Computed values

bilayer TaTe4I by r2SCAN+rVV10 (remark: this method failed a lab check: work of separation) → work of separation W_sep 0.281 J m-2
film of cubic Co₂FeAl(100) on cubic LiBr(100) by r2SCAN+rVV10 (remark: this method failed a lab check: work of separation) → W_sep 0.526 J m-2